Calculated properties

Task: estimate the SCAN result for BaCaF2 [R-3m].
Answer: unit cell volume (hexagonal axes) 312.9 Å³ and number of formula units Z 3

Task: estimate the DFT-r2SCAN result for delta2-molybdenum mononitride.
Answer: cell volume V 39.84 Å³ and number of atoms in the cell 4

Q: What does DFT-PBEsol give for Ti₂Ta₂Nb₂C₃ [C2/m]?
A: The cell volume is 241.4 Å³ and the number of atoms in the cell is 18.

Q: What does DFT-r2SCAN give for EuAg₄In₈ [I4/mmm]?
A: The unit cell volume (26 atoms) is 591.0 Å³.